According to r2SCAN meta-GGA, Pr4O4(PO4)Cl (Pmn21, no. 31) (remark: signs depend on the cell's orientation) has a piezoelectric charge coefficient d15 of 29.0 pC/N, a piezoelectric charge coefficient d24 of -1.0 pC/N, a piezoelectric charge coefficient d31 of -0.6 pC/N, a piezoelectric charge coefficient d32 of -0.3 pC/N and a piezoelectric charge coefficient d33 of 0.4 pC/N.
At the r2SCAN+U and HSE06 level, FeV2Se4 (Cm) (remark: signs depend on the cell's orientation) shows a piezoelectric charge coefficient d31 of -2.9 pC/N, a piezoelectric charge coefficient d32 of 1.3 pC/N, a piezoelectric charge coefficient d33 of -0.6 pC/N, a piezoelectric charge coefficient d34 of -0.1 pC/N, a piezoelectric charge coefficient d35 of 0.0 pC/N and a piezoelectric charge coefficient d36 of 1.0 pC/N.